| formula | space group | functional | remark | total spin moment per formula unit [μB] |
|---|---|---|---|---|
| Ru2Y7Te2 | Imm2 | DFT (r2SCAN) | - | 1.67 |
| TiVSi | F-43m | DFT (r2SCAN) | another spin order may be lower | 4.36 |
| ZnBi2O6 | P-31m | DFT (r2SCAN) | - | 0.00 |
| AlInTeO6 | P321 | r²SCAN+rVV10 | - | 0.00 |
| BeCu2 | I4/mmm | DFT (r2SCAN) | - | 0.00 |
| FeMnCaAs2 | I-4m2 | DFT (PBEsol) | other calculations of this phase find no net moment | 2.50 |
| AlNiFePt | F-43m | DFT (PBEsol) | another spin order may be lower | 3.33 |
| NiKSO4 | C2/m | DFT (r2SCAN) | - | 0.00 |
| cesium hexafluorotitanate | Fm-3m | PBE0 | - | 0.00 |
| Sr2CoAsO6 | I4/m | DFT (PBEsol) | not the ground state | 3.97 |
| YMn3AlGe | P-6m2 | DFT (r2SCAN) | - | 0.00 |
| Bi2Mg2Li | P-3m1 | r²SCAN+rVV10 | - | 0.00 |